Computed values

With r2SCAN+rVV10, we obtain for Cl$_6$Cs$_2$HSb in No. 8 a principal EFG component V$_{zz}$ at the Cs site of 2.87 ×10²¹ V/m², a Cs-site field-gradient asymmetry parameter of 0.84, a Cs quadrupolar coupling magnitude of 0.238 MHz, a Cs NQR frequency ν$_{NQR}$ (highest line) of 0.047 MHz, a principal EFG component V$_{zz}$ at the Sb site of -9.97 ×10²¹ V/m² and a Sb-site field-gradient asymmetry parameter of 0.58.
With r²SCAN, we obtain for Cu$_3$InNi$_2$ in No. 191 an ω$_p$ of 5.14 eV, a r.m.s. Fermi speed of 5.32 ×10⁵ m/s, a λ × ρ$_0$ of 10.4 ×10⁻¹⁶ Ω m², an ω$_p$,min of 5.11 eV, a largest principal value of ω$_p$ of 5.15 eV and a resistivity scaling figure of merit ρλ for the best axis of 10.1 ×10⁻¹⁶ Ω m².
With r2SCAN+rVV10, we obtain for AlGaHgSe$_4$ in No. 82 a principal EFG component V$_{zz}$ at the Ga site of -1.59 ×10²¹ V/m², a Ga-site field-gradient asymmetry parameter of 0.00, a Ga quadrupolar coupling magnitude of 6.57 MHz, a Ga NQR frequency ν$_{NQR}$ (highest line) of 3.28 MHz, a principal EFG component V$_{zz}$ at the Al site of 0.70 ×10²¹ V/m² and an Al-site field-gradient asymmetry parameter of 0.00.
Calculations on Ba3SrLa2Te6 in C2/m with r2SCAN+rVV10 yield a modulus of rigidity of 22.9 GPa, a tensile modulus of 58.0 GPa, a Poisson's ratio ν of 0.27, a mass density of 5.58 g cm⁻³, a bulk modulus (K) of 41.6 GPa and a Ranganathan–Ostoja-Starzewski anisotropy index of 2.3.
Calculations on Ir$_2$MgRhSn$_2$Y$_3$ in No. 38 with r²SCAN yield a C$_{44}$ of 36.6 GPa, a C$_{55}$ of 48.1 GPa and a C$_{66}$ of 59.8 GPa.
Calculations on Si substituting for In (Si$_\text{In}$) (site 2 of 2) in Al$_2$As$_5$In$_3$ in No. 119 (1 out of 9) with HLE16 yield a computed largest energy gap near the Fermi level of 0.651 eV and a computed gap between the highest occupied and lowest unoccupied levels of 0.000 eV.
With r²SCAN, we obtain for Ir substituting for Pt (Ir$_\text{Pt}$) (site 2 of 4) in CaPt$_8$Y$_3$ in No. 156 (1 out of 24) a substitutional energy of 0.7 eV.
With r²SCAN, we obtain for AgCuLa$_2$Si$_2$ in No. 187 a C$_{11}$ of 159 GPa, a C$_{12}$ of 51.2 GPa, a C$_{13}$ of 59.0 GPa, a C$_{33}$ of 103 GPa and a C$_{44}$ of 45.4 GPa.